At the r²SCAN+rVV10 level, K2(SH)I (P21/m) shows a cell volume of 305.2 Å³ and a number of atoms in the cell of 10.
According to r²SCAN, hexagonal Al4 Ga1 In1 N2 (P-6m2) has a cell volume of 107.7 Å³ and a number of formula units Z of 1.
At the GGA-PBEsol level, Y2AgCu3 (P4mm) shows a cell volume (Z = 1) of 107.3 Å³.
At the HSE level, SrSnSe3 (Pm-3m) shows a cell volume of 145.6 Å³ and a number of formula units Z of 1.
According to r²SCAN+rVV10, hexagonal Pb1 Rh1 Zr1 (P-62m) has a cell volume (Z = 3) of 176.1 Å³.
According to GGA-PBE, tetragonal As1 Nb1 Si1 (P4/nmm) has a cell volume of 97.95 Å³ and a number of formula units Z of 2.
According to r²SCAN+rVV10, orthorhombic Bi1 La1 Se3 (Cmcm) has a cell volume (Z = 4) of 567.4 Å³ and a volume per atom of 28.37 Å³.
According to r²SCAN, orthorhombic Ni1 Pt1 Rh1 (Cmcm) has a cell volume of 160.9 Å³ and a number of formula units Z of 4.
At the r²SCAN level, HgV2O6 (C2) shows a cell volume (Z = 2) of 403.4 Å³.
According to MACE-MPA-0 (machine-learned potential), orthorhombic Au1 O3 Sc1 (Cmmm) has a cell volume (Z = 4) of 270.2 Å³ and a volume per atom of 13.51 Å³.
According to r²SCAN, rhombohedral Be1 Ge1 La2 O6 (R-3) has a cell volume (hexagonal axes, 30 atoms) of 321.0 Å³ and a volume per atom of 10.70 Å³.
At the r²SCAN level, triclinic Co1 Cs3 Cu1 O5 (P-1) shows a cell volume (20 atoms) of 439.4 Å³.
At the HSE level, AgAl2S4 (P-42m) shows a cell volume of 155.3 Å³ and a number of atoms in the cell of 7.
According to PET-OMAD-S+D3(BJ) (machine-learned potential), orthorhombic Sb2S3 (antimony sulfide) (Pnma) has a cell volume (Z = 4) of 435.3 Å³.
At the PET-MAD-S 1.6+D3(BJ) (machine-learned potential) level, tetragonal S4 Sc2 Sr1 (I422) shows a cell volume of 354.2 Å³, a number of atoms in the cell of 14 and a volume per atom of 25.30 Å³.
According to PET-MAD-S 1.6 (machine-learned potential), zincblende aluminum phosphide (F-43m) has a cell volume (Z = 4) of 164.2 Å³.
According to MACE-MPA-0 (machine-learned potential), cubic Fe3 Ga1 N4 (P-43m) has a cell volume of 83.30 Å³ and a number of atoms in the cell of 8.
At the r²SCAN+rVV10 level, hexagonal I3 Rb1 Sc1 (P63/mmc) shows a cell volume of 388.1 Å³ and a number of formula units Z of 2.
According to r²SCAN+U, tetragonal O6 Pb2 V1 Zr1 (I4mm) has a cell volume of 272.4 Å³, a number of atoms in the cell of 20 and a volume per atom of 13.62 Å³.
According to PET-OMat-S (machine-learned potential), zincblende magnesium selenide (F-43m) has a cell volume of 215.9 Å³, a number of formula units Z of 4 and a volume per atom of 26.99 Å³.
According to EAM (force field), tetragonal Co2 Cu1 Pd2 (I4mm) has a cell volume of 129.0 Å³ and a number of formula units Z of 2.
At the r²SCAN+rVV10 level, monoclinic Cl4 Cs2 I2 Pu1 (C2/m) shows a cell volume (Z = 2) of 664.9 Å³ and a volume per atom of 36.94 Å³.
According to r²SCAN, orthorhombic CsAlO2 (cesium aluminate) (Cmce) has a cell volume (Z = 8) of 593.9 Å³.
At the PET-OMAD-S (machine-learned potential) level, rhombohedral ordered ZnSe0.5Te0.5 (R3m) shows a cell volume (hexagonal axes) of 302.0 Å³ and a number of atoms in the cell of 12.
At the r²SCAN+rVV10 level, orthorhombic Cu2 Ga1 Ni1 P4 (Pmn21) shows a cell volume of 241.6 Å³ and a number of formula units Z of 2.
According to LDA, rocksalt lead telluride (Fm-3m) has a cell volume (Z = 4) of 258.0 Å³.
At the r²SCAN level, orthorhombic B1 La1 Rh1 (Cmmm) shows a cell volume (Z = 44) of 2346 Å³.
According to LAK, hexagonal ordered Sn0.5Ge0.5 (P63/mmc) has a cell volume (4 atoms) of 104.4 Å³ and a volume per atom of 26.10 Å³.
According to r²SCAN, CaMnFeSi2 (I-4m2) has a cell volume (Z = 2) of 158.1 Å³ and a volume per atom of 15.81 Å³.
At the r²SCAN level, trigonal Cd1 In2 Pd9 (P-3m1) shows a cell volume of 191.4 Å³ and a number of formula units Z of 1.
At the r²SCAN level, orthorhombic Cl1 Co1 Li1 Se1 (I212121) shows a cell volume (16 atoms) of 348.6 Å³.
According to r²SCAN+rVV10, rhombohedral Br2 Ge2 Se1 (R-3m) has a cell volume (hexagonal axes, Z = 3) of 392.1 Å³.